Calculated properties

[DFT (r2SCAN)] tetragonal BaZn2Ga2 intermetallic [I4/mmm]: formation energy from the elements = -0.39 eV/atom
[r2SCAN+SOC] rhombohedral In2Al5Sb4As3 [R3m]: formation energy from the elements = -0.35 eV/atom
[DFT (r2SCAN)] monoclinic HfTiIr2As2 (hafnium titanium iridium arsenide) [Pm]: formation energy from the elements = -0.97 eV/atom
[r2SCAN+rVV10] monoclinic Na3Pu2Cl8 (sodium plutonium chloride) [C2/m]: formation energy from the elements = -2.26 eV/atom
[DFT (r2SCAN)] suolunite (Ca2Si2O5(OH)2·H2O) [Fdd2]: formation energy from the elements = -2.44 eV/atom
[DFT (LDA)] beta-CdP2 [P43212]: formation energy from the elements = -0.11 eV/atom
[DFT (r2SCAN)] monoclinic AcCoN3 (actinium cobalt nitride) [C2/m]: formation energy from the elements = -0.57 eV/atom
[DFT (r2SCAN)] Na2AlF5 [Cmcm]: formation energy from the elements = -3.44 eV/atom